Calculated properties

| formula | space group | case | method | remark | midgap formation energy [eV] |
|---|---|---|---|---|---|
| CaCuAs | P63/mmc | C on As's site, in the growth that favours it most | r²SCAN with HSE06 band edges | - | 2.03 |
| triclinic RuMo2Se4 | #2 | Mo vacancy defect, most favourable growth environment for this defect, position 2i, (x, y, z) = (0.26, 0.46, 0.59) | r²SCAN with HSE06 band edges | further charges may be stable | 2.53 |
| LaCuHf2N4 | Cmcm | Mg on La's site, in equilibrium with the phases into which the crystal would decompose | r²SCAN with HSE06 band edges | further charges may be stable | 2.22 |
| InGeTe3 | P-31m | As on Te's site, in the growth that favours it most | r²SCAN+rVV10 with HSE06 band edges | further charges may be stable | 0.84 |
| orthorhombic ScInS3 | #36 | In on the Sc site, under the most favorable growth conditions for the defect | r²SCAN+rVV10 with HSE06 band edges | - | -0.08 |
| monoclinic C11H10O3 | #4 | O vacancy defect, lattice site 2a (0.21 1.0 0.91), host decomposition products as atomic reservoirs | r²SCAN+rVV10 with HSE06 band edges | Its formation energy is below zero at every Fermi level, so either the crystal takes up this defect in bulk, or a competing phase that would limit it isn't listed | -0.36 |
| Cu3PSe4 | I-42m | Mg on Cu's site, site 2a at 0 0 0, in the growth that favours it most | r²SCAN with HSE06 band edges | further charges may be stable | 0.95 |
| triclinic ordered Ga0.5Al1.5O3 | #2 | O vacancy defect, most favourable growth environment for this defect, position 2i, (x, y, z) = (0.12, 0.83, 0.67) | r²SCAN with HSE06 band edges | further charges may be stable | 2.08 |
| tetragonal TiSn2O4 | #135 | substitutional F impurity at the O site, 8h site at (0.1, 0.62, 0), under the most favorable growth conditions for the defect | r²SCAN with HSE06 band edges | - | 0.17 |
| monoclinic ordered CuGa0.5Al0.5SeS | #5 | substitutional Mg impurity at the Cu site, 2a position (0, 0, 0), optimal growth conditions for forming this defect | r²SCAN with HSE06 band edges | further charges may be stable | 0.52 |
| tetragonal ScGeSbO6 | #102 | Ge vacancy defect, under the most favorable growth conditions for the defect | r²SCAN with HSE06 band edges | - | 7.35 |
| orthorhombic ScAsS3 | #62 | Sc vacancy defect, under the most favorable growth conditions for the defect | r²SCAN+rVV10 with HSE06 band edges | further charges may be stable | 1.36 |
| rhombohedral MoS2 | - | substitutional F impurity at the S site, 3a position (0, 0, 0.42), optimal growth conditions for forming this defect | r²SCAN+rVV10 with HSE06 band edges | - | 1.43 |
| orthorhombic ZrO2 | #29 | substitutional Ge impurity at the Zr site, under the most favorable growth conditions for the defect | r²SCAN with HSE06 band edges | - | 1.52 |
| monoclinic Cu2CdGeTe2Se2 | #5 | Cd vacancy defect, under the most favorable growth conditions for the defect | r²SCAN+rVV10 with HSE06 band edges | - | 0.79 |
| MgZrN2 | R-3m | Li on Mg's site, in the growth that favours it most | r²SCAN with HSE06 band edges | - | 1.20 |
| cordierite (Mg2Al4Si5O18) | - | Mg on the Al site, 8k site at (0.25, 0.25, 0.25), growth conditions most favorable to the defect | r²SCAN with HSE06 band edges | further charges may be stable | 0.43 |
| triclinic C4H12CaO10 | #2 | substitutional N impurity at the O site, 2i site at (0.18, 0.52, 0.41), in equilibrium with the host's decomposition products | r²SCAN+rVV10 with HSE06 band edges | further charges may be stable | 2.64 |
| Ag2Al2Se3S | C2 | N on S's site, in the growth that favours it most | r²SCAN with HSE06 band edges | further charges may be stable | 1.97 |
| orthorhombic perovskite LaGaO3 | - | substitutional Zr impurity at the La site, under the most favorable growth conditions for the defect | r²SCAN with HSE06 band edges | - | 1.01 |
| monoclinic Cu2HgGeTe2Se2 | #5 | Hg vacancy defect, under the most favorable growth conditions for the defect | r²SCAN+rVV10 with HSE06 band edges | - | 0.87 |
| tetragonal GeS2 | #122 | substitutional O impurity at the S site, under the most favorable growth conditions for the defect | r²SCAN with HSE06 band edges | further charges may be stable | 0.45 |
| orthorhombic BaAl4S7 | #31 | substitutional Eu impurity at the Ba site, under the most favorable growth conditions for the defect | r²SCAN with HSE06 band edges | further charges may be stable | 0.50 |
| Cu2SnS3 | Cc | F on S's site, site 4a at 0.37 0.09 0.12, in the growth that favours it most | r²SCAN with HSE06 band edges | further charges may be stable | 1.41 |